- WO<sub>3</sub> (space group P6<sub>3</sub>/mcm, No. 193), electron carriers: r2SCAN + spin-orbit coupling maximum PF/τ at room temperature with a Seebeck coefficient of at least 100 μV/K in magnitude 4.4 ×10¹⁰ W/(m K² s)
- MgHg<sub>2</sub>CdSe<sub>4</sub> (space group I-42m, No. 121), holes: r2SCAN + spin-orbit coupling (remark: The undoped crystal's own electrons and holes change the coefficient by 10 μV/K or more up to 10¹⁸ per cm³ at 600 K and up to 10¹⁹ at 900 K, and the second set's often at heavier doping and lower temperature too. Those values, of which some even have their sign reversed, hang on the gap, and on giving electrons and holes the same relaxation time. r2SCAN usually makes a gap too narrow. HSE06 gives these bands a gap of 1.03 eV) maximum power factor divided by relaxation time at room temperature 8.0 ×10¹⁰ W/(m K² s), maximum power factor divided by relaxation time at 600 K 29 ×10¹⁰ W/(m K² s), maximum power factor divided by relaxation time at 900 K 52 ×10¹⁰ W/(m K² s)
- Zr<sub>2</sub>ON<sub>2</sub> (space group P1, No. 1), holes: r2SCAN + spin-orbit coupling maximum power factor divided by relaxation time at room temperature 8.6 ×10¹⁰ W/(m K² s), maximum power factor divided by relaxation time at 600 K 13 ×10¹⁰ W/(m K² s), maximum power factor divided by relaxation time at 900 K 14 ×10¹⁰ W/(m K² s)
- wurtzite-stannite Cu<sub>2</sub>ZnSnS<sub>4</sub>, holes: HSE06 + spin-orbit coupling maximum power factor divided by relaxation time at room temperature 9.5 ×10¹⁰ W/(m K² s), maximum power factor divided by relaxation time at 600 K 28 ×10¹⁰ W/(m K² s), maximum power factor divided by relaxation time at 900 K 48 ×10¹⁰ W/(m K² s)
- Rb<sub>2</sub>PtC<sub>2</sub> (space group P-3m1, No. 164), electron carriers: r2SCAN + spin-orbit coupling (remark: The undoped crystal's own electrons and holes change the coefficient by 10 μV/K or more up to 10¹⁹ per cm³ at 900 K, and the second set's often at heavier doping and lower temperature too. Those values hang on the gap, and on giving electrons and holes the same relaxation time. r2SCAN usually makes a gap too narrow. HSE06 gives these bands a gap of 1.49 eV) maximum power factor divided by relaxation time at room temperature 13 ×10¹⁰ W/(m K² s), maximum power factor divided by relaxation time at 600 K 35 ×10¹⁰ W/(m K² s), maximum power factor divided by relaxation time at 900 K 55 ×10¹⁰ W/(m K² s)
- ABW-type LiZnPO<sub>4</sub>·H<sub>2</sub>O, holes: HSE06 + spin-orbit coupling (remark: The holes are so heavy that they may hop rather than move in bands, which the calculation assumes) maximum power factor divided by relaxation time at room temperature 6.4 ×10¹⁰ W/(m K² s), maximum power factor divided by relaxation time at 600 K 6.1 ×10¹⁰ W/(m K² s), maximum power factor divided by relaxation time at 900 K 6.2 ×10¹⁰ W/(m K² s)
- CdInSbTe (space group R3m, No. 160), holes: HSE06 + spin-orbit coupling maximum power factor divided by relaxation time at room temperature 4.1 ×10¹⁰ W/(m K² s), maximum power factor divided by relaxation time at 600 K 13 ×10¹⁰ W/(m K² s), maximum power factor divided by relaxation time at 900 K 24 ×10¹⁰ W/(m K² s)
- Ba<sub>2</sub>Zn<sub>3</sub>As<sub>2</sub>O<sub>2</sub> (space group I4/mmm, No. 139), electron carriers: r2SCAN + spin-orbit coupling (remark: The undoped crystal's own electrons and holes change the coefficient by 10 μV/K or more up to 10¹⁸ per cm³ at 600 K and up to 10¹⁹ at 900 K, and the second set's often at heavier doping and lower temperature too. Those values hang on the gap, and on giving electrons and holes the same relaxation time. r2SCAN usually makes a gap too narrow. HSE06 gives these bands a gap of 0.96 eV) maximum power factor divided by relaxation time at room temperature 5.1 ×10¹⁰ W/(m K² s), maximum power factor divided by relaxation time at 600 K 13 ×10¹⁰ W/(m K² s), maximum power factor divided by relaxation time at 900 K 21 ×10¹⁰ W/(m K² s)
- LaY<sub>3</sub>S<sub>6</sub> (space group P2<sub>1</sub>/m, No. 11), holes: HSE06 + spin-orbit coupling maximum power factor divided by relaxation time at room temperature 4.2 ×10¹⁰ W/(m K² s), maximum power factor divided by relaxation time at 600 K 8.8 ×10¹⁰ W/(m K² s), maximum power factor divided by relaxation time at 900 K 12 ×10¹⁰ W/(m K² s)
- CsZn2HP2O8 (space group Cmce), electrons: r2SCAN + spin-orbit coupling maximum power factor divided by relaxation time at room temperature 3.0 ×10¹⁰ W/(m K² s), maximum power factor divided by relaxation time at 600 K 8.2 ×10¹⁰ W/(m K² s), maximum power factor divided by relaxation time at 900 K 14 ×10¹⁰ W/(m K² s)
- Pb<sub>3</sub>Mg<sub>3</sub>(TeO<sub>6</sub>)(PO<sub>4</sub>)<sub>2</sub> (space group P321, No. 150), holes: HSE06 + spin-orbit coupling maximum power factor divided by relaxation time at room temperature 7.8 ×10¹⁰ W/(m K² s), maximum power factor divided by relaxation time at 600 K 12 ×10¹⁰ W/(m K² s), maximum power factor divided by relaxation time at 900 K 13 ×10¹⁰ W/(m K² s)
- CaP<sub>7</sub> (space group P2<sub>1</sub>/c, No. 14), electron carriers: HSE06 + spin-orbit coupling maximum power factor divided by relaxation time at room temperature 6.5 ×10¹⁰ W/(m K² s), maximum power factor divided by relaxation time at 600 K 16 ×10¹⁰ W/(m K² s), maximum power factor divided by relaxation time at 900 K 24 ×10¹⁰ W/(m K² s)